Simulation summary

## CoAl3 (P6_3/mmc)
HSE06 hybrid DFT results
conventional cell volume: 109.0 Å³
number of atoms in the cell: 8

## LaY5Sb4As2 (P1)
PET-OMAD-S (machine-learned potential) results
volume of the conventional unit cell: 333.9 Å³
number of formula units Z: 1
volume per atom: 27.83 Å³

## SrAgO2 (P4/mmm)
SevenNet-l3i5 (machine-learned potential) results
cell volume V: 62.06 Å³
number of formula units Z: 1

## Hf2N (P-3m1)
PET-OMat-S (machine-learned potential) results
volume of the unit cell (Z = 1): 46.68 Å³

## NaFeHfTe4 (Cm)
SevenNet-0 (machine-learned potential) results
cell volume (14 atoms): 392.5 Å³
volume per atom: 28.03 Å³

## PdPt5B4 (C2)
HSE06 hybrid DFT results
cell volume V (Z = 2): 242.6 Å³

## TiNbN2 (P4/mmm)
SevenNet-l3i5 (machine-learned potential) results
cell volume: 41.49 Å³
number of atoms in the cell: 4

## SrMg2H6 (P-31m)
DFT (PBEsol) results
unit cell volume: 115.1 Å³
number of formula units Z: 1

## Na2Mg2AsP (P-4m2)
r2SCAN meta-GGA results
conventional cell volume: 131.0 Å³
number of formula units Z: 1

## Ca2WAl (P-1)
r2SCAN meta-GGA results
unit cell volume: 2415 Å³
number of formula units Z: 20

## Mg5CdS6 (Cm)
r2SCAN meta-GGA results
volume of the unit cell (Z = 2): 554.5 Å³

## Sn3GeO8 (P2/m)
DFT (PBE) results
unit-cell volume: 142.2 Å³
number of formula units Z: 1

## Au4In (Imma)
r2SCAN+rVV10 results
cell volume V: 363.9 Å³
number of atoms in the cell: 20

## MnIn (P4/mmm)
MACE-MPA-0 (machine-learned potential) results
conventional cell volume (Z = 1): 35.57 Å³

## ZrCo5 (Cmmm)
DFT (PBEsol) results
volume of the conventional unit cell (Z = 2): 142.2 Å³

## TiFe2Ir (P4/mmm)
r2SCAN meta-GGA results
unit cell volume: 53.80 Å³
number of formula units Z: 1